RuSrO4 (I41/amd) was studied in r2SCAN meta-GGA, where its √⟨u²⟩ per Cartesian component for Sr at 298 K equals 0.109 Å, its √⟨u²⟩ per Cartesian component for Ru at 298 K equals 0.106 Å and its √⟨u²⟩ per Cartesian component for O at 298 K equals 0.143 Å.

Within r2SCAN+U, CoYF5 (C2/c) is found to have a √⟨u²⟩ per Cartesian component for Y at 298 K of 0.077 Å, a √⟨u²⟩ per Cartesian component for Co at 298 K of 0.080 Å and a √⟨u²⟩ per Cartesian component for F at 298 K of 0.135 Å.

Within r2SCAN meta-GGA, Ba3P6O6N8 (P-3) is found to have a √⟨u²⟩ per Cartesian component for Ba at 298 K of 0.090 Å, a √⟨u²⟩ per Cartesian component for P at 298 K of 0.061 Å, a √⟨u²⟩ per Cartesian component for O at 298 K of 0.085 Å and a √⟨u²⟩ per Cartesian component for N at 298 K of 0.077 Å.

Within r2SCAN meta-GGA, AgSrAs (P-62m) is found to have a √⟨u²⟩ per Cartesian component for Sr at 298 K of 0.093 Å, a √⟨u²⟩ per Cartesian component for Ag at 298 K of 0.133 Å and a √⟨u²⟩ per Cartesian component for As at 298 K of 0.093 Å.

PtLa2CaO6 (P21/c) was studied in r2SCAN meta-GGA, where its √⟨u²⟩ per Cartesian component for Ca at 298 K equals 0.072 Å, its √⟨u²⟩ per Cartesian component for La at 298 K equals 0.078 Å, its √⟨u²⟩ per Cartesian component for Pt at 298 K equals 0.055 Å and its √⟨u²⟩ per Cartesian component for O at 298 K equals 0.091 Å.

Sn4RuMg (I4/mcm) was studied in r2SCAN meta-GGA, where its √⟨u²⟩ per Cartesian component for Mg at 298 K equals 0.101 Å, its √⟨u²⟩ per Cartesian component for Ru at 298 K equals 0.070 Å and its √⟨u²⟩ per Cartesian component for Sn at 298 K equals 0.084 Å.

Within r2SCAN meta-GGA, NaZnHP2O7 (P-1) is found to have a √⟨u²⟩ per Cartesian component for Na at 298 K of 0.148 Å, a √⟨u²⟩ per Cartesian component for Zn at 298 K of 0.091 Å, a √⟨u²⟩ per Cartesian component for H at 298 K of 0.143 Å, a √⟨u²⟩ per Cartesian component for P at 298 K of 0.076 Å and a √⟨u²⟩ per Cartesian component for O at 298 K of 0.100 Å.

Ga6Fe6Sc (Immm) was studied in r2SCAN meta-GGA, where its √⟨u²⟩ per Cartesian component for Sc at 298 K equals 0.093 Å, its √⟨u²⟩ per Cartesian component for Fe at 298 K equals 0.065 Å and its √⟨u²⟩ per Cartesian component for Ga at 298 K equals 0.081 Å.

ilmenite-type MnSnO3 (R-3) was studied in r2SCAN+U, where its √⟨u²⟩ per Cartesian component for Mn at 298 K equals 0.080 Å, its √⟨u²⟩ per Cartesian component for Sn at 298 K equals 0.063 Å and its √⟨u²⟩ per Cartesian component for O at 298 K equals 0.078 Å.

Ga2Cr5Ti (P-4m2) was studied in r2SCAN meta-GGA, where its √⟨u²⟩ per Cartesian component for Ti at 298 K equals 0.072 Å, its √⟨u²⟩ per Cartesian component for Cr at 298 K equals 0.074 Å and its √⟨u²⟩ per Cartesian component for Ga at 298 K equals 0.072 Å.

Within r2SCAN+rVV10, NaMg2(SO3)2(OH)·H2O (P-1) is found to have a √⟨u²⟩ per Cartesian component for Na at 298 K of 0.155 Å, a √⟨u²⟩ per Cartesian component for Mg at 298 K of 0.092 Å, a √⟨u²⟩ per Cartesian component for H at 298 K of 0.158 Å, a √⟨u²⟩ per Cartesian component for S at 298 K of 0.092 Å and a √⟨u²⟩ per Cartesian component for O at 298 K of 0.114 Å.

Cu2BaS2 (I4/mmm) was studied in r2SCAN meta-GGA, where its √⟨u²⟩ per Cartesian component for Ba at 298 K equals 0.109 Å, its √⟨u²⟩ per Cartesian component for Cu at 298 K equals 0.134 Å and its √⟨u²⟩ per Cartesian component for S at 298 K equals 0.096 Å.